Calculated properties

Within r2SCAN with HSE06 band edges, silicon at the phosphorus position (SiP) in β-ZnP2 (4e site (0.08, 0.74, 0.89)) is found to have an unpaired electron count at charge 0 of 1 and an unpaired electron count at charge -1 of 0.00.

Bi4Pt2Pd (C2/m) was studied in r2SCAN+rVV10, where its ε″ (interband, 0.5 eV) equals 94, its ε″ (interband, 0.75 eV) equals 70, its ε″ (interband, 1 eV) equals 54, its ε″ (interband, 1.25 eV) equals 36, its ε″ (interband, 1.5 eV) equals 28 and its ε″ (interband, 2 eV) equals 19.

MgScInS4 (Imma) was studied in r2SCAN, where its electron effective mass along the a axis equals 0.22 m_e, its electron effective mass along c equals 0.26 m_e and its effective mass of electrons along the crystallographic b axis equals 0.34 m_e.

Ag2Hf(BO3)2 (C2/m) was studied in r2SCAN shifted to the HSE06 gap, where its refractive index at 23° from [001] at a wavelength of 589 nm equals 1.89, its b-axis refractive index at 589 nm equals 1.96 and its refractive index for 589 nm light polarised at an angle of 11° to the a-axis equals 1.99.